r²SCAN+rVV10 predicts that RbNa2Nb3O9 [P3c1, No. 158] has a magnetic moment of 0.00 μB per formula unit. r²SCAN predicts that Mn8N [Fm-3m] (remark: doubtful; another spin order may be lower) has a magnetic moment of 2.73 μB per formula unit. r²SCANh predicts that Ra2SiS4 [Pnma, No. 62] has a magnetic moment of 0.00 μB per formula unit. r²SCANh predicts that La7Cu8RhO16 [P2/m, No. 10] has a magnetic moment of 0.00 μB per formula unit. r²SCAN gives K3SbSeS3 [R3c] a magnetic moment of 0.00 μB per formula unit. r²SCAN+rVV10 predicts that Na3Ag3W2O6F6 [R-3] has a magnetic moment of 0.00 μB per formula unit. r²SCAN predicts that TaNbMoCr [F-43m] has a magnetic moment of 0.00 μB per formula unit. HISS predicts that full-Heusler Co2FeAl has a magnetic moment of 5.16 μB per formula unit. r²SCAN+rVV10 predicts that SrRhGa [P213] has a magnetic moment of 0.00 μB per formula unit. r²SCAN+rVV10 gives Li2CdGeSe4 [Pmn21, No. 31] a magnetic moment of 0.00 μB per formula unit. r²SCAN predicts that Li2SnS2Cl2 [R-3m, No. 166] has a magnetic moment of 0.00 μB per formula unit. r²SCAN+U predicts that monoclinic CeNbO4 has a magnetic moment of 1.00 μB per formula unit.